Crystal	Space group	Method	Result
Ba2V2Ni2As3P	C2	PET-OMat-S (machine-learned potential)	volume of the unit cell 419.1 Å³; number of formula units Z 2
WNi2	Immm	GGA-PBEsol	unit cell volume 72.05 Å³; number of atoms in the cell 6
Hf4AuGeC2	Amm2	r2SCAN+D3(BJ)-ATM	volume of the conventional unit cell 255.8 Å³; number of formula units Z 2; volume per atom 15.99 Å³
HfSi2O6	C222	GGA-PBEsol	cell volume (Z = 2) 309.6 Å³
Cs4Na3Ac7O14	R-3m	r²SCAN	unit cell volume (hexagonal axes) 1723 Å³; number of atoms in the cell 84
indium(III) nitride	P6_3/mmc	r²SCAN	volume of the conventional unit cell 51.84 Å³; number of atoms in the cell 4
Ga6N5As	P31m	HSE	volume of the unit cell 153.1 Å³; number of atoms in the cell 12; volume per atom 12.76 Å³
Mg2AgPtSb2	P-4m2	LDA	volume of the conventional unit cell 125.1 Å³; number of atoms in the cell 6; volume per atom 20.84 Å³
Cd7S5Se2	I-4m2	Stillinger-Weber (force field)	cell volume V 717.5 Å³; number of formula units Z 2
wolframite-type manganese molybdate	-	MS-PBEl	volume of the conventional unit cell (12 atoms) 138.8 Å³; volume per atom 11.56 Å³
CsGaF4	I-4m2	GGA-PBEsol	cell volume V (Z = 2) 236.2 Å³
MnRuRh2Ga2	Cm	GGA-PBEsol	cell volume V (Z = 4) 318.3 Å³; volume per atom 13.26 Å³